CuZn2AlTe4 [I-42m]; HSEsol; volume of the unit cell (Z = 2) 437.9 Å³
monoclinic Na2Sn2S3 [Cm]; r2SCAN+rVV10; volume of the unit cell 708.7 Å³; number of atoms in the cell 28
RbAuP [Cmce]; r2SCAN+rVV10; volume of the unit cell 662.2 Å³; number of atoms in the cell 24
trigonal MnNiSbAs [P3m1]; DFT (r2SCAN); volume of the unit cell (4 atoms) 69.84 Å³
rhombohedral LaTlSeTe [R3m]; MACE-MPA-0 (machine-learned potential); volume of the unit cell (hexagonal axes, Z = 3) 431.5 Å³; volume per atom 35.96 Å³
rhombohedral HAlO2 [R3m]; DFT (r2SCAN); volume of the unit cell (hexagonal axes) 93.77 Å³; number of atoms in the cell 12; volume per atom 7.814 Å³
hexagonal ZnAgSb [P63mc]; SevenNet-0 (machine-learned potential) (remark: doubtful: it relaxed to a cell whose proportions differ from the given one's by over 8%); volume of the unit cell 137.3 Å³; number of atoms in the cell 6
rhombohedral Pd3TeSe5 [R3]; r2SCAN+D3(BJ); volume of the unit cell (hexagonal axes, Z = 3) 554.0 Å³; volume per atom 20.52 Å³
cubic BaCl2; DFT (LDA); volume of the unit cell 363.7 Å³; number of formula units Z 4; volume per atom 30.31 Å³
orthorhombic La2Al3 [Cmcm]; DFT (r2SCAN); volume of the unit cell (Z = 4) 550.0 Å³
NaSnSb [P4/nmm]; PET-OMat-S (machine-learned potential); volume of the unit cell (Z = 2) 206.0 Å³
rhombohedral Bi2MgO3(TeO3) [R3]; DFT (r2SCAN); volume of the unit cell (hexagonal axes) 494.1 Å³; number of formula units Z 3